DFT results

Formula	Space group	System	Theory	Remark	Result
orthorhombic strontium phosphide (Sr3P4)	Fdd2	Ge on the P site, site 16b at 0.08 0.5 1.0	HSE06 hybrid DFT	-	(+/0) thermodynamic transition level above the valence band edge 0.30 eV; (+/0) thermodynamic transition level below the conduction band edge 1.19 eV; (0/−) thermodynamic transition level above the valence band edge 0.76 eV; (0/−) thermodynamic transition level below the conduction band edge 0.74 eV
hexagonal perovskite NiBaO3	-	O vacancy	r²SCAN with HSE06 band edges	-	(2+/+) thermodynamic transition level above the valence band edge 1.10 eV; (2+/+) thermodynamic transition level below the conduction band edge 2.15 eV; (+/0) thermodynamic transition level above the valence band edge 1.79 eV; (+/0) thermodynamic transition level below the conduction band edge 1.46 eV; (0/−) thermodynamic transition level above the valence band edge 2.46 eV; (0/−) thermodynamic transition level below the conduction band edge 0.79 eV
triclinic C6H3N2SBr	P-1	N vacancy, site 2i at 0.31 0.73 0.94	HSE06 hybrid DFT	-	(0/−) thermodynamic transition level above the valence band edge 2.66 eV; (0/−) thermodynamic transition level below the conduction band edge 0.58 eV
3C-SiC	-	Co on the C site	DD-RSH-CAM	further charges may be stable	(3+/2+) thermodynamic transition level above the valence band edge 0.67 eV; (3+/2+) thermodynamic transition level below the conduction band edge 1.79 eV
Aurivillius-phase SrBi2Ta2O9	Cmc21	Sn on Bi's site	DD-RSH-CAM	-	(+/−) thermodynamic transition level above the valence band edge 3.04 eV; (+/−) thermodynamic transition level below the conduction band edge 1.50 eV
sapphire (Al2O3)	-	Al vacancy complexed with C on the Al site	r2SCAN meta-GGA	C_Al–v_Al(-3) may not be converged	(2−/3−) thermodynamic transition level above the valence band edge 5.27 eV
spinel Al2ZnS4	-	H interstitial	DD-RSH-CAM	-	(+/−) thermodynamic transition level above the valence band edge 2.63 eV; (+/−) thermodynamic transition level below the conduction band edge 1.23 eV
monoclinic BiSb3O9	P2_1/m	N on the O site, site 4f at 0.27 0.54 0.47	HSE06 hybrid DFT	-	(0/−) thermodynamic transition level above the valence band edge 0.95 eV; (0/−) thermodynamic transition level below the conduction band edge 2.73 eV
monoclinic PdSeO4	C2/c	Pd vacancy	r²SCAN with HSE06 band edges	further charges may be stable	(−/2−) thermodynamic transition level above the valence band edge 2.08 eV; (−/2−) thermodynamic transition level below the conduction band edge 1.22 eV
anti-Ruddlesden-Popper Ca4Sb2O	-	Sb-on-O antisite defect	r²SCAN+rVV10 with HSE06 band edges	further charges may be stable	(3+/2+) thermodynamic transition level above the valence band edge 0.65 eV; (3+/2+) thermodynamic transition level below the conduction band edge 0.90 eV; (2+/−) thermodynamic transition level above the valence band edge 0.72 eV; (2+/−) thermodynamic transition level below the conduction band edge 0.82 eV
a-La2O3	-	Sc on the La site, mean over sites	HSE06 hybrid DFT	this method failed its lab check; a learned potential made the glass; the carrier often lies away from the defect	(0/−) thermodynamic transition level above the valence band edge 4.06 eV; (0/−) thermodynamic transition level below the conduction band edge 0.70 eV
trigonal Ge2As2Te5	P-3m1	Te vacancy, site 2d at 1/3 2/3 0.41	r²SCAN+rVV10 with HSE06 band edges	further charges may be stable	(2+/+) thermodynamic transition level above the valence band edge 0.06 eV; (2+/+) thermodynamic transition level below the conduction band edge 0.42 eV; (+/0) thermodynamic transition level above the valence band edge 0.35 eV; (+/0) thermodynamic transition level below the conduction band edge 0.13 eV
rhombohedral potassium manganese chromium oxide (K3MnCrO8)	R3m	H interstitial	r²SCAN with HSE06 band edges	further charges may be stable; Its formation energy is below zero at every Fermi level, so either the crystal takes up this defect in bulk, or a competing phase that would limit it isn't listed	(+/0) thermodynamic transition level above the valence band edge 0.78 eV; (+/0) thermodynamic transition level below the conduction band edge 1.27 eV
cubic Y2O3	Ia-3	P on the O site	HSE06 hybrid DFT	further charges may be stable	(+/−) thermodynamic transition level above the valence band edge 3.48 eV; (+/−) thermodynamic transition level below the conduction band edge 2.18 eV
double perovskite Ba2ScTaO6	Fm-3m	Sc on Ta's site	HSE06 hybrid DFT	further charges may be stable	(0/2−) thermodynamic transition level above the valence band edge 0.73 eV; (0/2−) thermodynamic transition level below the conduction band edge 3.92 eV
BiCuOSe	P4/nmm	Cu vacancy	DD-RSH-CAM	-	(0/−) thermodynamic transition level above the valence band edge 0.00 eV; (0/−) thermodynamic transition level below the conduction band edge 1.26 eV
orthorhombic barium strontium oxide (Ba3Sr4O7)	Immm	O vacancy, site 4j at 0.5 0 0.07	r²SCAN with HSE06 band edges	further charges may be stable	(2+/+) thermodynamic transition level above the valence band edge 2.31 eV; (2+/+) thermodynamic transition level below the conduction band edge 1.54 eV; (+/0) thermodynamic transition level above the valence band edge 3.75 eV; (+/0) thermodynamic transition level below the conduction band edge 0.11 eV
HfTiO4	P-1	O vacancy, site 2i at 0.29 0.04 0.38	DD-RSH-CAM	further charges may be stable	(2+/+) thermodynamic transition level above the valence band edge 3.82 eV; (2+/+) thermodynamic transition level below the conduction band edge 2.24 eV; (+/0) thermodynamic transition level above the valence band edge 4.64 eV
B6O	R-3m	interstitial H	r²SCAN with HSE06 band edges	-	(+/0) thermodynamic transition level above the valence band edge 2.70 eV; (+/0) thermodynamic transition level below the conduction band edge 0.11 eV
tetragonal potassium silver oxide (KAgO)	I4/mmm	interstitial Ag	HSE06 hybrid DFT	-	(+/0) thermodynamic transition level above the valence band edge 0.98 eV; (+/0) thermodynamic transition level below the conduction band edge 1.96 eV; (0/−) thermodynamic transition level above the valence band edge 2.14 eV; (0/−) thermodynamic transition level below the conduction band edge 0.80 eV
wurtzite GaN	-	N vacancy complexed with Sc on the Ga site	r2SCAN meta-GGA	-	(3+/2+) thermodynamic transition level above the valence band edge -0.37 eV; (2+/+) thermodynamic transition level above the valence band edge -0.15 eV; (+/0) thermodynamic transition level above the valence band edge 2.04 eV; (0/−) thermodynamic transition level above the valence band edge 2.50 eV
cubic Sc2O3	Ia-3	O vacancy complexed with N on the O site	r2SCAN meta-GGA	at or just beyond a band edge in HSE06	(−/2−) thermodynamic transition level above the valence band edge 4.78 eV
Cu2Al2Te3S	C2	F on S's site	r²SCAN+rVV10 with HSE06 band edges	-	(+/−) thermodynamic transition level above the valence band edge 1.26 eV; (+/−) thermodynamic transition level below the conduction band edge 0.80 eV
tetragonal ordered In0.5Ga0.5N	I-42d	C on the N site	r²SCAN with HSE06 band edges	-	(3+/0) thermodynamic transition level above the valence band edge 0.18 eV; (3+/0) thermodynamic transition level below the conduction band edge 1.32 eV; (0/−) thermodynamic transition level above the valence band edge 0.98 eV; (0/−) thermodynamic transition level below the conduction band edge 0.52 eV
wurtz-stannite GaCd2AgS4	-	Ag-on-Cd antisite defect	r²SCAN with HSE06 band edges	-	(0/−) thermodynamic transition level above the valence band edge 0.75 eV; (0/−) thermodynamic transition level below the conduction band edge 1.48 eV
ScWN3	P21/m	N vacancy, site 2e at 0.78 0.25 0.76	HSE06 hybrid DFT	further charges may be stable	(3+/2+) thermodynamic transition level above the valence band edge 1.70 eV; (3+/2+) thermodynamic transition level below the conduction band edge 0.89 eV; (2+/+) thermodynamic transition level above the valence band edge 1.89 eV; (2+/+) thermodynamic transition level below the conduction band edge 0.70 eV
triclinic ordered Hf0.75Zr0.25O2	P-1	interstitial Hf	HSE06 hybrid DFT	-	(+/0) thermodynamic transition level above the valence band edge 4.60 eV; (+/0) thermodynamic transition level below the conduction band edge 0.91 eV; (0/−) thermodynamic transition level above the valence band edge 5.05 eV; (0/−) thermodynamic transition level below the conduction band edge 0.46 eV; (−/2−) thermodynamic transition level above the valence band edge 5.21 eV; (−/2−) thermodynamic transition level below the conduction band edge 0.31 eV
monoclinic ZrO2	-	F interstitial complexed with N on the O site	HSE06 hybrid DFT	N_O–F_i(+6) can rearrange into a lower defect; the host may rearrange around N_O–F_i(+6); N_O–F_i(+6) may not be converged; N_O–F_i(+4) can rearrange into a lower defect; the host may rearrange around N_O–F_i(+4); N_O–F_i can rearrange into a lower defect	(6+/4+) thermodynamic transition level above the valence band edge 0.54 eV; (6+/4+) thermodynamic transition level below the conduction band edge 4.66 eV
amorphous TeO2	-	interstitial N, mean over sites	HSE06 hybrid DFT	this method failed its lab check; a learned potential made the glass	(+/0) thermodynamic transition level above the valence band edge 1.80 eV; (+/0) thermodynamic transition level below the conduction band edge 2.12 eV; (0/−) thermodynamic transition level above the valence band edge 1.87 eV; (0/−) thermodynamic transition level below the conduction band edge 2.05 eV; (2−/3−) thermodynamic transition level above the valence band edge 1.10 eV; (2−/3−) thermodynamic transition level below the conduction band edge 2.82 eV
orthorhombic NiAgSbS3	P2_12_12_1	Ni-on-Sb antisite defect	HSE06 hybrid DFT	-	(0/−) thermodynamic transition level above the valence band edge 0.81 eV; (0/−) thermodynamic transition level below the conduction band edge 0.92 eV
monoclinic CaGe4O9	C2	Ge vacancy, site 4c at 0.22 0.29 0.32	HSE06 hybrid DFT	further charges may be stable	(4+/3+) thermodynamic transition level above the valence band edge 0.46 eV; (4+/3+) thermodynamic transition level below the conduction band edge 4.70 eV; (3+/2+) thermodynamic transition level above the valence band edge 1.14 eV; (3+/2+) thermodynamic transition level below the conduction band edge 4.03 eV; (2+/0) thermodynamic transition level above the valence band edge 2.32 eV; (2+/0) thermodynamic transition level below the conduction band edge 2.84 eV
scheelite-type VYO4	-	Mo on the vanadium site	HSE06 hybrid DFT	-	(+/0) thermodynamic transition level above the valence band edge 3.42 eV; (+/0) thermodynamic transition level below the conduction band edge 0.98 eV